## Mg3In2Se6 (R3)
r2SCAN and r2SCAN+rVV10 results
electronic contribution to the dielectric constant: 5.33
lattice contribution to the static dielectric constant: 3.13
refraction index: 2.31
Δn: 0.010
below-gap reflectance: 0.156
electronic contribution to the polarizability: 42.9 Å³ per formula unit

## cubic VIrSn (F-43m, #216)
DFT-r2SCAN results
electronic contribution to the dielectric constant: 27.5
lattice contribution to the static dielectric constant: 16.5
refraction index: 5.25
Δn: 0.000
below-gap reflectance: 0.462
electronic contribution to the polarizability: 11.9 Å³ per formula unit

## cubic GeAs4Se8 (F-43m, #216)
DFT-HSE06 results
electronic contribution to the dielectric constant: 12.9
refraction index: 3.59
Δn: 0.000
below-gap reflectance: 0.318
electronic contribution to the polarizability: 63.0 Å³ per formula unit

## cubic InRh5S8 (F-43m, #216)
DFT-HSE06 results
electronic contribution to the dielectric constant: 13.7
refraction index: 3.70
Δn: 0.000
below-gap reflectance: 0.330
electronic contribution to the polarizability: 49.0 Å³ per formula unit

## christelite (Cu2Zn3(SO4)2(OH)6·4H2O)
DFT-HSE06 results
electronic contribution to the dielectric constant: 2.58
refraction index: 1.61
Δn: 0.045
below-gap reflectance: 0.054
electronic contribution to the polarizability: 29.5 Å³ per formula unit

## tetragonal La4YN5 (I4, #79)
DFT-r2SCAN results
electronic contribution to the dielectric constant: 9.23
refraction index: 3.04
Δn: 0.402
below-gap reflectance: 0.255
electronic contribution to the polarizability: 31.4 Å³ per formula unit
highest infrared-active longitudinal optical mode frequency: 506 1/cm

## monoclinic K2VF5·H2O (C2/c, #15)
r2SCAN+U and PBEsol+U results
remark: has imaginary modes
electronic contribution to the dielectric constant: 2.17
refraction index: 1.47
Δn: 0.041
below-gap reflectance: 0.037
electronic contribution to the polarizability: 10.0 Å³ per formula unit
highest infrared-active longitudinal optical mode frequency: 3412 1/cm

## triclinic Ca2MnSbO6 (P-1, #2)
DFT-HSE06 results
electronic contribution to the dielectric constant: 4.17
refraction index: 2.04
Δn: 0.100
below-gap reflectance: 0.117
electronic contribution to the polarizability: 14.4 Å³ per formula unit

## monoclinic Y2MgHfO6 (P2_1/c, #14)
DFT-r2SCAN results
electronic contribution to the dielectric constant: 4.02
lowest zone-center optical phonon frequency: 81 1/cm
highest zone-centre vibrational frequency including the LO shift: 696 1/cm
average polar-mode frequency ⟨ω⟩: 185 1/cm

## BaVWO6 (C2)
r2SCAN+U and HSE06 results
remark: has imaginary modes
electronic contribution to the dielectric constant: 4.07
refraction index: 2.02
Δn: 0.355
below-gap reflectance: 0.114
electronic contribution to the polarizability: 16.0 Å³ per formula unit
highest infrared-active longitudinal optical mode frequency: 806 1/cm

## Mg4B6O12S (I-43m)
DFT-HSE06 results
electronic contribution to the dielectric constant: 2.80
refraction index: 1.67
Δn: 0.000
below-gap reflectance: 0.063
electronic contribution to the polarizability: 20.3 Å³ per formula unit

## rhombohedral Ag2TiTeO6 (R3, #146)
DFT-r2SCAN results
electronic contribution to the dielectric constant: 5.12
lattice contribution to the static dielectric constant: 9.02
refraction index: 2.26
Δn: 0.131
below-gap reflectance: 0.150
electronic contribution to the polarizability: 18.2 Å³ per formula unit

## tetragonal MgFe(SeO4)2 (I-4m2, #119)
r2SCAN+U and HSE06 results
electronic contribution to the dielectric constant: 3.14
lattice contribution to the static dielectric constant: 7.79
refraction index: 1.77
Δn: 0.116
below-gap reflectance: 0.077
electronic contribution to the polarizability: 13.9 Å³ per formula unit

## Zn2Ta2O7 (C2/c)
DFT-r2SCAN results
remark: has imaginary modes
electronic contribution to the dielectric constant: 3.79
refraction index: 1.95
Δn: 0.045
below-gap reflectance: 0.103
electronic contribution to the polarizability: 17.1 Å³ per formula unit
highest infrared-active longitudinal optical mode frequency: 968 1/cm

## monoclinic Cu2CdGeTe2S2 (C2, #5)
DFT-r2SCAN results
electronic contribution to the dielectric constant: 11.3
lattice contribution to the static dielectric constant: 2.78
refraction index: 3.36
Δn: 0.268
below-gap reflectance: 0.293
electronic contribution to the polarizability: 35.4 Å³ per formula unit

## cubic CuSc5Te8 (F-43m, #216)
r2SCAN and r2SCAN+rVV10 results
electronic contribution to the dielectric constant: 9.99
lattice contribution to the static dielectric constant: 5.97
refraction index: 3.16
Δn: 0.000
below-gap reflectance: 0.270
electronic contribution to the polarizability: 75.8 Å³ per formula unit

## Mg2MnN3 (Cmc21)
r2SCAN and HSE06 results
electronic contribution to the dielectric constant: 6.41
lattice contribution to the static dielectric constant: 6.55
refraction index: 2.53
Δn: 0.189
below-gap reflectance: 0.188
electronic contribution to the polarizability: 10.8 Å³ per formula unit

## orthorhombic Nb2SbO7F (Cmmm, #65)
DFT-HSE06 results
electronic contribution to the dielectric constant: 4.80
refraction index: 2.19
Δn: 0.399
below-gap reflectance: 0.139
electronic contribution to the polarizability: 17.6 Å³ per formula unit

## Sr2As6O11 (P1)
DFT-r2SCAN results
electronic contribution to the dielectric constant: 3.67
lattice contribution to the static dielectric constant: 7.41
refraction index: 1.92
Δn: 0.176
below-gap reflectance: 0.099
electronic contribution to the polarizability: 33.8 Å³ per formula unit

## orthorhombic Na3La2(BO3)3 (Amm2, #38)
DFT-HSE06 results
electronic contribution to the dielectric constant: 2.89
refraction index: 1.70
Δn: 0.023
below-gap reflectance: 0.067
electronic contribution to the polarizability: 19.6 Å³ per formula unit

## monoclinic Sr3PdGa10O20 (C2/m, #12)
DFT-HSE06 results
electronic contribution to the dielectric constant: 3.45
refraction index: 1.86
Δn: 0.090
below-gap reflectance: 0.090
electronic contribution to the polarizability: 47.2 Å³ per formula unit

## W3MoTe8 (P-6m2)
DFT-HSE06 results
electronic contribution to the dielectric constant: 14.0
refraction index: 3.75
Δn: 1.318
below-gap reflectance: 0.335
electronic contribution to the polarizability: 59.8 Å³ per formula unit

## trigonal SnV2O6 (P-31m, #162)
r2SCAN+U and HSE06 results
electronic contribution to the dielectric constant: 5.67
lattice contribution to the static dielectric constant: 19.2
refraction index: 2.38
Δn: 0.320
below-gap reflectance: 0.167
electronic contribution to the polarizability: 13.7 Å³ per formula unit

## triclinic In2TeS5 (P1, #1)
r2SCAN and r2SCAN+rVV10 results
electronic contribution to the dielectric constant: 6.27
lattice contribution to the static dielectric constant: 10.4
refraction index: 2.50
Δn: 0.509
below-gap reflectance: 0.184
electronic contribution to the polarizability: 33.6 Å³ per formula unit

## trigonal Ba3NiTa2O9 (barium nickel tantalate) (P-3m1, #164), structure optimized with r2SCAN+U
DFT-HSE06 results
remark: on the structure from r²SCAN+U
electronic contribution to the dielectric constant: 4.34

## CoFeP4O12 (C2/c)
r2SCAN+U and HSE06 results
electronic contribution to the dielectric constant: 2.67
lattice contribution to the static dielectric constant: 3.38
refraction index: 1.63
Δn: 0.017
below-gap reflectance: 0.058
electronic contribution to the polarizability: 18.5 Å³ per formula unit

## orthorhombic BaMgF4 (barium magnesium fluoride) (Cmcm, #63)
DFT-HSE06 results
electronic contribution to the dielectric constant: 2.20
refraction index: 1.48
Δn: 0.025
below-gap reflectance: 0.038
electronic contribution to the polarizability: 5.82 Å³ per formula unit
experiment: BaMgF4 (Cmc21): refractive index = 1.4604 (single crystal, at 1064.2 nm, middle principal value, 298 K)

## hexagonal BaCu(CO3)F2 (P6_3/m, #176)
r2SCAN and HSE06 results
electronic contribution to the dielectric constant: 2.85
lattice contribution to the static dielectric constant: 7.30
refraction index: 1.69
Δn: 0.105
below-gap reflectance: 0.066
electronic contribution to the polarizability: 9.03 Å³ per formula unit

## TeO3 (Pnma)
DFT-r2SCAN results
electronic contribution to the dielectric constant: 4.48
lattice contribution to the static dielectric constant: 8.05
refraction index: 2.12
Δn: 0.059
below-gap reflectance: 0.128
electronic contribution to the polarizability: 6.05 Å³ per formula unit

## hexagonal Bi2Ge3O9 (P6_3/m, #176)
DFT-r2SCAN results
electronic contribution to the dielectric constant: 3.73
lattice contribution to the static dielectric constant: 7.02
refraction index: 1.93
Δn: 0.042
below-gap reflectance: 0.101
electronic contribution to the polarizability: 23.9 Å³ per formula unit

## rhombohedral Zn2AlCr3S8 (R-3m, #166)
DFT-HSE06 results
electronic contribution to the dielectric constant: 6.99
refraction index: 2.64
Δn: 0.078
below-gap reflectance: 0.204
electronic contribution to the polarizability: 39.8 Å³ per formula unit

## orthorhombic Ba2MgAs2 (Ibam, #72)
DFT-HSE06 results
electronic contribution to the dielectric constant: 7.80
refraction index: 2.79
Δn: 0.176
below-gap reflectance: 0.223
electronic contribution to the polarizability: 26.2 Å³ per formula unit